Calculated properties

r2SCAN with HSE06 band edges predicts that Si on Ge's site in CaGeSiO5 in C2/c has an E$_{ZPL}$ (electron capture, initial charge +1) of 4.50 eV, a relaxation energy for electron capture in charge state +1 of 1.36 eV, an average phonon energy for electron capture in charge state +1 of 73 meV, a lower bound on the HR factor for electron capture at charge +1 of 18.5, a classical NMP barrier (e⁻ capture, initial charge state +1) of 1.81 eV and a PL peak position for radiative electron capture by the +1 charge state of 3.14 eV.

r2SCAN with HSE06 band edges predicts that Be on the B site in Ba$_{2}$CaB$_{2}$O$_{6}$ in No. 12 (remark: further charges may be stable) has an E$_{ZPL}$ (electron capture, initial charge 0) of 4.32 eV, a relaxation energy for electron capture in charge state 0 of 1.24 eV, an average phonon energy for electron capture in charge state 0 of 65 meV, a lower bound on the HR factor for electron capture at charge 0 of 19.1, a classical NMP barrier (e⁻ capture, initial charge state 0) of 1.92 eV and a PL peak position for radiative electron capture by the 0 charge state of 3.09 eV.

r2SCAN with HSE06 band edges predicts that Ga vacancy in AgMg2GaS4 in I-42m (remark: further charges may be stable) has an E$_{ZPL}$ (electron capture, initial charge 0) of 1.70 eV, a relaxation energy for electron capture in charge state 0 of 0.26 eV, an average phonon energy for electron capture in charge state 0 of 37 meV, a lower bound on the HR factor for electron capture at charge 0 of 7.0, a classical NMP barrier (e⁻ capture, initial charge state 0) of 2.04 eV and a PL peak position for radiative electron capture by the 0 charge state of 1.45 eV.